First-principles data

crystal, system, method, mean in-plane tensile surface stress [N/m]
cuprostibite (Cu2Sb), "(101) facet, Sb termination above Cu", r2SCAN meta-GGA, 0.4